Calculated properties

## m-ZrO2, C–Sr complex (C_O–Sr_Zr)
HSE06 results
binding energy E_b (C_O²⁺ + Sr_Zr²⁻ → (C_O-Sr_Zr)⁰, energy released on pairing): 1.43 eV
binding energy E_b (C_O⁺ + Sr_Zr²⁻ → (C_O-Sr_Zr)⁻, energy released on pairing): 1.03 eV
binding energy E_b (C_O⁰ + Sr_Zr²⁻ → (C_O-Sr_Zr)²⁻, energy released on pairing): 0.49 eV
binding energy E_b (C_O²⁻ + Sr_Zr²⁻ → (C_O-Sr_Zr)⁴⁻, energy released on pairing): -1.45 eV

## HfSiO4 (No. 141), Al–N complex (Al_Si–N_O)
HSE06 results
remark: Al_Si–N_O(+6) has rearranged away from the named sites; Al_Si–N_O(+6) may not be converged; N_O(+5) may not be converged; the host may rearrange around N_O(+5)
binding energy E_b (Al_Si⁺ + N_O⁵⁺ → (Al_Si-N_O)⁶⁺, energy released on pairing): 4.51 eV

## quartz (SiO2) (No. 154), Mg–N complex (Mg_Si–N_O)
r²SCAN results
remark: Mg_Si–N_O can rearrange into a lower defect
binding energy E_b (Mg_Si⁻ + N_O⁰ → (Mg_Si-N_O)⁻, energy released on pairing): 1.10 eV
binding energy E_b (Mg_Si²⁻ + N_O⁰ → (Mg_Si-N_O)²⁻, energy released on pairing): -0.27 eV

## wurtzite GaN, As–N complex (As_N–N_i)
r²SCAN results
binding energy E_b (As_N⁰ + N_i⁺ → (As_N-N_i)⁺, energy released on pairing): -0.39 eV
binding energy E_b (As_N⁰ + N_i⁰ → (As_N-N_i)⁰, energy released on pairing): -0.18 eV

## argutite (GeO2), germanium–oxygen divacancy (V_Ge–V_O)
r²SCAN results
remark: v_Ge–v_O can rearrange into a lower defect; v_Ge(-4) may not be converged; v_Ge can rearrange into a lower defect
binding energy E_b (V_Ge⁴⁻ + V_O²⁺ → (V_Ge-V_O)²⁻, energy released on pairing): 4.51 eV

## Si2N2O (Cmc21), B on Si's site next to P on Si's site
HSE06 results
binding energy E_b (B_Si⁰ + P_Si⁺ → (B_Si-P_Si)⁺, energy released on pairing): 0.24 eV
binding energy E_b (B_Si⁻ + P_Si⁺ → (B_Si-P_Si)⁰, energy released on pairing): 1.07 eV
binding energy E_b (B_Si⁻ + P_Si⁻ → (B_Si-P_Si)²⁻, energy released on pairing): -0.13 eV

## diamond cubic Si (No. 227), Te–H complex (Te_Si–H_i)
HSE06 results
binding energy E_b (Fermi level at the valence band maximum, energy released on pairing): 0.40 eV
binding energy E_b (Fermi level in the middle of the gap, energy released on pairing): 1.54 eV
binding energy E_b (Fermi level at the conduction band minimum, energy released on pairing): 1.45 eV
binding energy E_b (neutral pair from neutral constituents, energy released on pairing): 1.95 eV

## 4H-SiC (P63mc), Ge on Si's site next to interstitial C
r²SCAN results
binding energy E_b (Ge_Si⁰ + C_i²⁺ → (Ge_Si-C_i)²⁺, energy released on pairing): -0.11 eV
binding energy E_b (Ge_Si⁰ + C_i⁺ → (Ge_Si-C_i)⁺, energy released on pairing): -0.18 eV
binding energy E_b (Ge_Si⁰ + C_i⁰ → (Ge_Si-C_i)⁰, energy released on pairing): -0.28 eV
binding energy E_b (Ge_Si⁰ + C_i⁻ → (Ge_Si-C_i)⁻, energy released on pairing): -0.17 eV
binding energy E_b (Ge_Si⁰ + C_i²⁻ → (Ge_Si-C_i)²⁻, energy released on pairing): -0.19 eV

## 2H-WSe2 (No. 194), O–H complex (O_Se–H_i)
r²SCAN results
binding energy E_b (O_Se⁰ + H_i⁺ → (O_Se-H_i)⁺, energy released on pairing): 0.13 eV
binding energy E_b (O_Se⁰ + H_i⁰ → (O_Se-H_i)⁰, energy released on pairing): 0.13 eV

## monoclinic HfO2 (No. 14), Mg–Mg complex (Mg_Hf–Mg_Hf)
HSE06 results
remark: the host may rearrange around Mg_Hf–Mg_Hf(+1); a lower state of Mg_Hf–Mg_Hf(+1) may be missing; the host may rearrange around Mg_Hf(+1)
binding energy E_b (Mg_Hf⁰ + Mg_Hf⁺ → (Mg_Hf-Mg_Hf)⁺, energy released on pairing): 0.69 eV

## beta-Si3N4 (No. 176), Mg–Mg complex (Mg_Si–Mg_Si)
r²SCAN results
binding energy E_b (Mg_Si⁻ + Mg_Si⁻ → (Mg_Si-Mg_Si)²⁻, energy released on pairing): -0.17 eV
binding energy E_b (Mg_Si²⁻ + Mg_Si⁻ → (Mg_Si-Mg_Si)³⁻, energy released on pairing): -0.74 eV

## diamond-cubic Ge (Fd-3m), Bi on Ge's site next to interstitial H
HSE06 results
binding energy E_b (Fermi level at the valence band maximum, energy released on pairing): 0.20 eV
binding energy E_b (Fermi level in the middle of the gap, energy released on pairing): 0.95 eV
binding energy E_b (Fermi level at the conduction band minimum, energy released on pairing): 1.10 eV
binding energy E_b (neutral pair from neutral constituents, energy released on pairing): 1.62 eV

## ordered Hf0.5Zr0.5O2 (No. 7), Ta–vacancy complex (Ta_Hf–V_O), chemically ordered alloy
r²SCAN results
remark: some electrons of Ta_Hf–v_O(-5) may be the host's own; Ta_Hf–v_O(-5) may not be converged; some electrons of Ta_Hf(-3) may be the host's own
binding energy E_b (Ta_Hf³⁻ + V_O²⁻ → (Ta_Hf-V_O)⁵⁻, energy released on pairing): 0.58 eV

## wurtzite ZnO (P63mc), Al on Zn's site next to F on O's site
HSE06 results
binding energy E_b (Fermi level at the valence band maximum, energy released on pairing): -0.80 eV
binding energy E_b (Fermi level in the middle of the gap, energy released on pairing): -0.80 eV
binding energy E_b (Fermi level at the conduction band minimum, energy released on pairing): -0.80 eV
binding energy E_b (neutral pair from neutral constituents, energy released on pairing): -0.80 eV

## sapphire (Al2O3), Ge–Si complex (Ge_Al–Si_Al)
HSE06 results
binding energy E_b (Ge_Al⁺ + Si_Al⁺ → (Ge_Al-Si_Al)²⁺, energy released on pairing): -0.42 eV
binding energy E_b (Ge_Al⁻ + Si_Al⁺ → (Ge_Al-Si_Al)⁰, energy released on pairing): 0.57 eV
binding energy E_b (Ge_Al⁻ + Si_Al⁻ → (Ge_Al-Si_Al)²⁻, energy released on pairing): 1.34 eV

## monoclinic Ga2O3, C–Ti complex (C_O–Ti_Ga)
HSE06 results
remark: the host may rearrange around C_O(+2)
binding energy E_b (C_O²⁺ + Ti_Ga⁺ → (C_O-Ti_Ga)³⁺, energy released on pairing): -0.58 eV

## bixbyite In2O3 (Ia-3), C on O's site next to Sn on In's site
r²SCAN results
remark: C_O–Sn_In(+5) may not be converged; the host may rearrange around C_O(+4)
binding energy E_b (C_O⁴⁺ + Sn_In⁺ → (C_O-Sn_In)⁵⁺, energy released on pairing): -0.92 eV

## InGaZnO4 (No. 10), Li–Si complex (Li_Zn–Si_Ga), chemically ordered alloy
PBE0 results
binding energy E_b (Li_Zn⁰ + Si_Ga⁺ → (Li_Zn-Si_Ga)⁺, energy released on pairing): 0.25 eV
binding energy E_b (Li_Zn⁻ + Si_Ga⁺ → (Li_Zn-Si_Ga)⁰, energy released on pairing): 0.45 eV

## ZB GaAs, Cu–Ga complex (Cu_Ga–Ga_As)
HSE06 results
remark: Cu_Ga–Ga_As can rearrange into a lower defect
binding energy E_b (Cu_Ga⁻ + Ga_As⁺ → (Cu_Ga-Ga_As)⁰, energy released on pairing): 1.54 eV
binding energy E_b (Cu_Ga⁻ + Ga_As⁰ → (Cu_Ga-Ga_As)⁻, energy released on pairing): 1.27 eV
binding energy E_b (Cu_Ga⁻ + Ga_As⁻ → (Cu_Ga-Ga_As)²⁻, energy released on pairing): 1.09 eV

## zinc-blende Si0.5Ge0.5, B–H complex (B_Si–H_i), chemically ordered alloy
HSE06 results
remark: B_Si–H_i(0) can rearrange into a lower defect; B_Si(-1) can rearrange into a lower defect
binding energy E_b (B_Si⁻ + H_i⁺ → (B_Si-H_i)⁰, energy released on pairing): 0.90 eV

## cubic Y2O3 (No. 206), Ge–N complex (Ge_Y–N_O)
HSE06 results
binding energy E_b (Fermi level in the middle of the gap, energy released on pairing): 1.36 eV
binding energy E_b (neutral pair from neutral constituents, energy released on pairing): 3.16 eV

## h-BN (No. 194), Mg–N complex (Mg_B–N_B)
HSE06 results
binding energy E_b (Mg_B⁺ + N_B⁺ → (Mg_B-N_B)²⁺, energy released on pairing): 1.34 eV
binding energy E_b (Mg_B⁰ + N_B⁺ → (Mg_B-N_B)⁺, energy released on pairing): 2.06 eV
binding energy E_b (Mg_B⁻ + N_B⁺ → (Mg_B-N_B)⁰, energy released on pairing): 2.04 eV
binding energy E_b (Mg_B⁻ + N_B⁰ → (Mg_B-N_B)⁻, energy released on pairing): 0.53 eV

## hexagonal La2O3 (No. 164), Si–O complex (Si_La–O_i)
HSE06 results
binding energy E_b (Fermi level in the middle of the gap, energy released on pairing): 1.04 eV
binding energy E_b (neutral pair from neutral constituents, energy released on pairing): 2.46 eV

## zinc-blende InP (F-43m), Si on In's site next to interstitial H
r²SCAN results
binding energy E_b (Si_In⁺ + H_i⁺ → (Si_In-H_i)²⁺, energy released on pairing): -0.17 eV
binding energy E_b (Si_In⁺ + H_i⁻ → (Si_In-H_i)⁰, energy released on pairing): 0.92 eV